DFT results

rhombohedral Hf2V3Rh [R-3m, No. 166] by DFT-r2SCAN → cell volume (hexagonal axes, 18 atoms) 290.0 Å³, volume per atom 16.11 Å³
orthorhombic Ba2MgInZn2Ga4 [C222, No. 21] by PBEsol+D3(BJ) → unit cell volume (20 atoms) 438.5 Å³, volume per atom 21.93 Å³
cubic Sr3CaO4 [Pm-3m, No. 221] by DFT-r2SCAN → unit cell volume 131.1 Å³, number of formula units Z 1
Ruddlesden–Popper Sr3V2O7 by DFT-r2SCAN → unit cell volume (Z = 2) 297.1 Å³
monoclinic In6PSb5 [Pm, No. 6] by DFT-PBEsol → conventional cell volume (Z = 1) 395.5 Å³, volume per atom 32.95 Å³
cubic calcium fluoride by DFT-PBEsol → unit-cell volume 159.8 Å³, number of formula units Z 4
tetragonal SrCa2Au [P4mm, No. 99] by BLYP → cell volume V (Z = 1) 142.9 Å³, volume per atom 35.72 Å³
rhombohedral Pb4GeTe5 [R-3m, No. 166] by r2SCAN+rVV10 → cell volume V (hexagonal axes) 975.6 Å³, number of formula units Z 3
hexagonal RbY2TlSe4 [P-6m2, No. 187] by DFT-r2SCAN → unit-cell volume 239.2 Å³, number of formula units Z 1
trigonal Zn3SSe2 [P3m1, No. 156] by DFT-PBE → unit cell volume 134.6 Å³, number of formula units Z 1
Ir3Zn [I4/mmm] by DFT (LDA) → cell volume V 109.5 Å³, number of formula units Z 2
hexagonal VCrGaC [P63mc, No. 186] by DFT-PBEsol → cell volume 89.21 Å³, number of atoms in the cell 8
rhombohedral VSiO3 [R-3, No. 148] by DFT-r2SCAN → unit cell volume (hexagonal axes) 271.8 Å³, number of formula units Z 6
tetragonal MnAl3 [I4/mmm, No. 139] by DFT-r2SCAN → cell volume V 114.6 Å³, number of atoms in the cell 8
cubic perovskite caesium cadmium chloride by DFT-PBEsol → unit cell volume 140.3 Å³, number of atoms in the cell 5
tetragonal Pt6InSb [P4/mmm, No. 123] by DFT-PBEsol → volume of the conventional unit cell 128.9 Å³, number of formula units Z 1
monoclinic PbB2Se2S2 [C2, No. 5] by DFT-r2SCAN → cell volume V 292.1 Å³, number of formula units Z 2
Ca2H3NO6 [P-62m] by SevenNet-0 (machine-learned potential) → conventional cell volume (Z = 1) 121.3 Å³
trigonal InBiS2 [P3m1, No. 156] by DFT-PBE → unit cell volume 154.0 Å³, number of formula units Z 1, volume per atom 38.51 Å³
rhombohedral ErYN2 [R-3m, No. 166] by r2SCAN+rVV10 → unit cell volume (hexagonal axes) 171.0 Å³, number of formula units Z 3
hexagonal Zr5Si3C [P63/mcm, No. 193] by DFT-r2SCAN → unit cell volume 311.6 Å³, number of atoms in the cell 18
tetragonal ordered Ga0.2Al0.8N [I4/m, No. 87] by DFT (LDA) → cell volume 166.8 Å³, number of atoms in the cell 20
trigonal CsKBiF6 [P3m1, No. 156] by DFT-r2SCAN → cell volume (9 atoms) 164.7 Å³
TiNb4 [Fmmm] by r2SCAN+SOC → unit-cell volume (20 atoms) 356.1 Å³, volume per atom 17.81 Å³
monoclinic BaAu2As2 [P21/m, No. 11] by DFT-r2SCAN → cell volume V (Z = 2) 232.0 Å³
cubic Li2AuGa [F-43m, No. 216] by BEEF-vdW → unit cell volume (Z = 4) 247.9 Å³, volume per atom 15.50 Å³
orthorhombic Rb2As3 [Fmmm, No. 69] by DFT-r2SCAN → unit cell volume (Z = 8) 1432 Å³, volume per atom 35.80 Å³
tetragonal Sc2ReAg2 [I4/mmm, No. 139] by DFT-r2SCAN → volume of the unit cell 181.0 Å³, number of formula units Z 2
hexagonal ScRh6GeP3 [P-6, No. 174] by DFT-r2SCAN → unit-cell volume 158.2 Å³, number of formula units Z 1
Mg2Cd2ZnSe5 [Imm2] by DFT-r2SCAN → volume of the conventional unit cell 530.2 Å³, number of formula units Z 2, volume per atom 26.51 Å³
monoclinic IrRhPt10 [C2/m, No. 12] by HSE12 → cell volume V 356.5 Å³, number of atoms in the cell 24
trigonal BeZn3S3Se [P3m1, No. 156] by PET-OMat-S (machine-learned potential) → cell volume V (8 atoms) 156.7 Å³